First-principles data

Fe₃Pt₂Ga in Immm
functional: r2SCAN meta-GGA
volume of the conventional unit cell: 326.4 Å³
number of formula units Z: 4

CdSiS3 in Pc
functional: r2SCAN meta-GGA
volume of the conventional unit cell (20 atoms): 485.4 Å³

Pb2Si in Fm-3m
functional: PET-MAD-S 1.6 (machine-learned potential)
volume of the conventional unit cell: 351.3 Å³
number of atoms in the cell: 12
volume per atom: 29.27 Å³

MgAg5 in C2/m
functional: r2SCAN meta-GGA
volume of the conventional unit cell (Z = 2): 208.8 Å³

SrSnO₃ in Imma
functional: GGA-PBEsol
volume of the conventional unit cell (20 atoms): 265.9 Å³
volume per atom: 13.29 Å³

In₇P₄Sb₃ in R3m
functional: GGA-PBEsol
volume of the conventional unit cell (hexagonal axes, 42 atoms): 1225 Å³

Hg6S5Se in P3m1
functional: PET-MAD-S 1.6 (machine-learned potential)
volume of the conventional unit cell: 320.9 Å³
number of atoms in the cell: 12
volume per atom: 26.74 Å³

Cd₂Zn₃Al in R-3m
functional: HSE06 hybrid DFT
volume of the conventional unit cell (hexagonal axes): 327.8 Å³
number of atoms in the cell: 18
volume per atom: 18.21 Å³